compound, space group, method, electron density-of-states effective mass on the n side [m_e], calculated difference between the lowest direct and fundamental band gaps (E_dir − Eg) [eV]
PbGa2O4, "Ama2, no. 40", HSE06 with spin-orbit coupling, 1.98, 0.05